Ca3UZr2P6 [C2/m] by DFT-r2SCAN -> energy above hull 0.0 meV/atom, cohesive energy 5.06 eV/atom, states at Fermi level 0.26 per eV per atom, unenhanced Sommerfeld coefficient 7.3 mJ/(mol K²), density 4.55 g/cm³, formation energy with spin-orbit coupling -1.453 eV/atom
O₉TiV₃ [Cc] by r2SCAN+U -> vibrational entropy (50 K) 25 J/(mol K), vibrational entropy (100 K) 73 J/(mol K), vibrational entropy (200 K) 176 J/(mol K), vibrational entropy (298 K) 261 J/(mol K), vibrational entropy (600 K) 450 J/(mol K), vibrational entropy (1000 K) 606 J/(mol K)
Ag₂Sr₃Zn₂ [C2/m] by DFT-r2SCAN -> energy above hull 23 meV/atom, cohesive energy 2.26 eV/atom, states at Fermi level 0.65 per eV per atom, unenhanced Sommerfeld coefficient 10.71 mJ/(mol K²), density 4.94 g/cm³
PbPdTi₆ [Pm3̄] by DFT-PBEsol -> lowest optical phonon at the zone centre (negative if imaginary) 105.7 cm⁻¹, mean linear thermal expansion coefficient at 300 K 10.41 10⁻⁶/K, mean Grüneisen parameter at 300 K 1.719, heat capacity at constant pressure at 300 K 195.68 J/(mol K), entropy at 298.15 K 255.76 J/(mol K)